Simulation summary

r²SCAN+rVV10 predicts that cubic sodium sulfide (111) grown on cubic germanium(110), fit 2 has a work of separation of 0.272 J m-2, a minimum interfacial distance of 2.90 Å and an interface dipole of -1.13 eV.
In the lab, PbBr2 (Pnma) shows a formation enthalpy of -277.6 kJ/mol (298 K). r²SCAN+rVV10 gives cotunnite-type lead dibromide [Pnma] a formation enthalpy of -1.05 eV atom⁻¹.
r²SCAN+rVV10 predicts that Np-237 Moessbauer spectrometry of LiNa$_{3}$Np$_{2}$Se$_{6}$ [C2/m] has an isomer shift at Np nuclei (NpAl$_{2}$ standard) of 0.00 mm/s.
r2SCAN gives AgAlTi [Cmcm] a DOS at the Fermi level of 0.39 per eV per atom.
r2SCAN gives C$_{3}$HfZr$_{2}$ [P3m1] (+1.6% biaxial strain in (0001), no Poisson relaxation) a lowest optical-branch frequency at the BZ center (negative for an imaginary mode) of 82.58 1/cm.
PBEsol+DMFT at 600 K with a fixed double counting gives Cu$_{2}$Rb$_{3}$Se$_{8}$Ti$_{3}$Tl [R$\bar{3}$m] (double counting: fixed, bands: pbesol, kelvin: 600) a proportion of states on the magnetic ions at the poorer edge of the DMFT band gap, defined as 0 if the gap is absent or set by a broad band of 0.00 %.
r2SCAN gives ScZrPd4Ga2 [P-6m2] a wavelength of the reflectance dip of 620 nm and a reflectivity at the dip wavelength of 35 %.
HSE06 gives Sn2SeS3 [Pmc21] a theoretical electronic band gap of 0.00 eV.